Calculated properties

Crystal; Symmetry; Functional; Calculated smallest direct gap [eV]; Hole mass (harmonic mean over directions) [m_e]
Hf2PtSe6 (hafnium platinum selenide); #148; HSE06+D3(BJ); 1.668; 0.289